Computed values

According to HSE06, as a correction to r2SCAN+rVV10, the (010) surface of AuGaS2 (Ibam) has a surface ionisation energy by HSE06 of 5.24 eV and a surface electron affinity by HSE06 at the most stable face of 3.92 eV.
At the HSE06, as a correction to r2SCAN level, the (110) surface of Ca4Al6O13 (I-43m) (remark: a learned potential puts a cut that couldn't be used 1.15 J/m² lower) shows a surface ionisation energy by HSE06 of 7.93 eV and a surface electron affinity by HSE06 of 2.37 eV.
At the HSE06, as a correction to r2SCAN+rVV10 level, the BaZn3O4 (100) surface (P21/m) shows a surface ionisation energy by HSE06 of 3.78 eV and a surface electron affinity by HSE06 of 0.48 eV.
At the HSE06, as a correction to r2SCAN+rVV10 level, the normal spinel ZnFe2O4 (310) surface shows a surface ionisation energy by HSE06 of 7.02 eV and a surface electron affinity by HSE06 at the most stable face of 3.75 eV.
At the HSE06, as a correction to r2SCAN+rVV10 level, the UMoO6 (110) surface (P21/c) (remark: about 0.9 eV less on a face of like energy) shows a surface ionisation energy by HSE06 of 9.71 eV and a surface electron affinity by HSE06 of 5.55 eV.
At the HSE06, as a correction to r2SCAN+rVV10 level, the R-Nb2O5 (001) surface (C2/m) shows a surface ionisation energy by HSE06 of 9.37 eV and a surface electron affinity by HSE06 of 5.76 eV. In experiments on Nb2O5 (phase not stated), the surface ionisation energy is 7.79 eV and the surface electron affinity is 4.33 eV.
At the HSE06, as a correction to r2SCAN+rVV10 level, the Tl2ZrSeS2 (001) surface (P21/m) (remark: about 0.5 eV more on a face of like energy) shows a surface ionisation energy by HSE06 of 4.27 eV and a surface electron affinity by HSE06 at the most stable face of 3.21 eV.
According to HSE06, as a correction to r2SCAN+U+rVV10, the (01-2) surface of CuNiCr2O8 (P-1) (remark: about 1.1 eV more on a face of like energy) has a surface ionisation energy by HSE06 of 8.60 eV and a surface electron affinity by HSE06 at the most stable face of 5.75 eV.
At the HSE06, as a correction to r2SCAN+rVV10 level, the Pr3NbO4Br6 (11-20) surface (P63/m) (remark: 4f levels left out) shows a surface ionisation energy by HSE06 of 8.45 eV and a surface electron affinity by HSE06 of 4.95 eV.
At the HSE06, as a correction to r2SCAN+rVV10 level, the TcBTeO8 (010) surface (C2221) shows a surface ionisation energy by HSE06 of 6.97 eV and a surface electron affinity by HSE06 at the most stable face of 5.82 eV.